Task: estimate the PBEsol result for ScIr₂CuB₂ [#65].
Answer: density of states within about 0.2 eV of the Fermi level 0.511 states/eV per atom, shear modulus (Hill average) 108.4 GPa, Young's modulus (Hill average) 279.8 GPa, Poisson's ratio (Hill average) 0.290, longitudinal speed of sound in a polycrystal 5.606 km/s and transverse speed of sound in a polycrystal 3.046 km/s

Q: What does r²SCAN give for Ti₃AuO [#221] (remark: metallic, and in good metals electrons carry most of the heat)?
A: The bulk over shear modulus is 2.17, the longitudinal sound speed is 5.83 km/s, the transverse sound speed is 3.12 km/s, the mean sound speed is 3.48 km/s, the Debye temperature is 431 K and the minimum lattice thermal conductivity is 1.2 W/(m K).

Task: estimate the r2SCAN+rVV10 result for Ta₂Te [#129].
Answer: nearest neighbours (Ta–Ta) 2.88 Å and nearest neighbours (Ta–Te) 2.88 Å

Task: estimate the HSE06 result for WRh [Pmma] (-1.2% biaxial strain in the (010) plane).
Answer: lowest optical phonon at the zone centre (negative if imaginary) 29.07 cm⁻¹